Simulation summary

According to r2SCAN, Ho₂Ni₂Pb (space group Cmmm) has a square root of the mean-square Fermi velocity of 0.55 ×10⁶ m/s, a ħω_ln of 10 meV, a ħω̄_2 of 13 meV, an EPC constant λ × second moment of the phonon energy ⟨ω²⟩ of 69 meV², a phonon energy at which the cumulative electron-phonon coupling λ(ω) reaches half its total of 10 meV and a ħω_max of 26 meV.
At the r2SCAN level, YPd₁₂In₃ (space group P4/mmm) shows an interband imaginary permittivity ε″ at 0.5 eV of 74, an interband imaginary permittivity ε″ at 0.75 eV of 46, an interband imaginary permittivity ε″ at 1 eV of 23, an interband imaginary permittivity ε″ at 1.25 eV of 21, an interband imaginary permittivity ε″ at 1.5 eV of 27 and an interband imaginary permittivity ε″ at 2 eV of 29.
According to r2SCAN, LaMgPdSn2 (space group I-4m2) has a mean La Bader volume of 24.8 Å^3, a mean Mg Bader volume of 6.6 Å^3, a mean Pd Bader volume of 25.9 Å^3 and a mean Sn Bader volume of 31.7 Å^3.
According to PET-OMat-S (machine-learned potential), Al₂NP (space group R3m) has a V/N of 15.2 Å3/atom.
At the r2SCAN level, Sr6Bi2Ga12O27 (space group R3) shows an elastic constant C15 of 0.1 GPa.
According to r2SCAN with HSE06 band edges, Mo on the Dy site in DyMoO₄Cl (space group C2/m) (remark: 4f levels left out) has a (2+/3+) triple donor level above the valence band of 0.58 eV, a (2+/3+) triple donor level below the conduction band of 3.22 eV, a (+/2+) double donor level above the valence band of 1.34 eV, a (+/2+) double donor level below the conduction band of 2.46 eV, a (0/+) donor level above the valence band of 1.72 eV and a (0/+) donor level below the conduction band of 2.08 eV.
At the r2SCAN level, Mn₃RhIr₁₂ (space group P4/mmm) shows a compression modulus of 301 GPa.
According to r2SCAN+rVV10, the PbSb₂S₄ homobilayer (remark: this method failed a lab check: work of separation) has a work of adhesion of 0.286 J/m^2.
According to r2SCAN, Ag substituting for Bi in Ti6NbBi (space group Amm2) (1 in 4) has a lattice parameter a of 4.495 angstrom, a unit-cell parameter b of 6.726 angstrom, a lattice constant c of 9.437 angstrom, an average distance from the impurity site to the 14 nearest atoms of 3.046 angstrom and a volume change per atom of -1.351 %.
According to r2SCAN+rVV10, C2H8ONI (space group P-1) (remark: without LO-TO splitting) has a highest optical phonon frequency at Γ of 3482 cm^-1.
According to r2SCAN+U, BiMn(BO₃)₂ (space group P-1) has a Mn-site μ_spin magnitude (incl. SOC) of 3.41 μB.
According to r2SCAN+rVV10, AgZnInSe₃ (space group Cm) (T = 300 K) has a median mean free path of heat carriers of 15 nm, a thermal-conductivity-weighted median phonon group velocity of 1.6 km/s and a κ-weighted median phonon relaxation time of 9.4 ps.
According to r2SCAN+rVV10, tetragonal NbTe₄(100) on cubic ErAuSn(110) (remark: this method failed a lab check: work of separation) has an interfacial work of separation of 1.28 J/m^2.
At the r2SCAN level, MnNi₄Sb (space group C2/m) shows a plasma energy ħω_p of 3.17 eV, a root mean square (RMS) electron velocity on the Fermi surface of 3.18 ×10⁵ m/s, a product of resistivity and mean free path of 16.8 ×10⁻¹⁶ Ω m², a minimum unscreened plasma frequency of 2.45 eV, a Drude plasma energy (maximum over directions) of 3.79 eV and a product of bulk resistivity and mean free path (ρ0λ) along the optimal axis of 11.8 ×10⁻¹⁶ Ω m².
At the HSE06 level, ordered CdPbS₀.₅Te₁.₅ (space group P3m1) shows a theoretical direct band gap of 1.981 eV and a mh* (harmonic average over directions) of 0.588 m_0.
At the r2SCAN level, SrAuZn₂In (space group I4mm) shows a CIELAB lightness L* of 87, a CIELAB a* of 1, a CIE 1976 b* coordinate of 3 and a colour coordinate C* (CIELAB) of 3.
At the r2SCAN+rVV10 level, Bi2Te3-type In₂Te₃ shows an elastic constant C11 of 80.3 GPa, an elastic constant C12 of 30.5 GPa, an elastic constant C13 of 20.8 GPa, an elastic constant C33 of 36.2 GPa, an elastic constant C44 of 11.8 GPa and an elastic constant C14 of -2.2 GPa.
According to HSE06, PbPdF₄ (space group I4/mcm) has an electronic part of the relative permittivity (εel) of 3.09, a refr. index of 1.76, a birefringence Δn of 0.046, an optical reflectivity at photon energies below Eg of 0.075 and an electronic polarizability of 9.18 Å³ per formula unit.
According to r2SCAN with HSE06 band edges, La₂O₂(O₂) (space group C2/m) (remark: only lower bounds) has a p-type doping limit above the VBM of 0.52 eV.
At the r2SCAN level, NaCdAlF6 (space group Pnma) (at 300 K) shows a lattice thermal conductivity along the a axis within a single 100 nm grain of 1.2 W/(m K), an intragrain lattice thermal conductivity along b for a grain size of 100 nm of 2.9 W/(m K) and a c-axis κph within one 100 nm crystallite of 1.1 W/(m K).
According to r2SCAN+rVV10, TlNbF₈ (space group P-1) has a V/N of 17.0 Å3/atom.
At the a hydrogen-like model (on r2SCAN+rVV10's band mass) level, a Rb-on-Sr substitution in Sr₄Bi₂O (space group I4mm) (remark: a hydrogen-like estimate) shows an acceptor ionisation energy (EA − EV) of 0.01 eV and an ionization energy of the deepest defect level, measured from the nearer band edge of 0.01 eV.
According to r2SCAN, SrY₂PtO₆ (space group P2₁/c) has a theoretical Eg (direct) of 2.68 eV and a theoretical band gap with SOC of 2.38 eV.
At the PBEsol level, NbMo₄ (space group R-3m) (lattice parameters set to VMo₄ values) shows a min. optical phonon freq. at Γ (imag. as negative) of 221.7 cm^-1.